{"formula": "Ti4C3N", "sg": "Pm-3m", "xc": "PBEsol", "unit-cell volume (Z = 1) [Å³]": 77.76, "volume per atom [Å³]": 9.720}
{"formula": "C1 Mo3", "sg": "R-3c", "xc": "r2SCAN", "unit-cell volume (hexagonal axes) [Å³]": 319.9, "number of atoms in the cell": 24, "volume per atom [Å³]": 13.33}
{"formula": "Ag1 Zn3", "sg": "Cmmm", "xc": "r2SCAN", "unit-cell volume [Å³]": 119.0, "number of formula units Z": 2}
{"formula": "Co2 Fe1", "sg": "P4/mmm", "xc": "r2SCAN", "unit-cell volume (Z = 2) [Å³]": 67.56}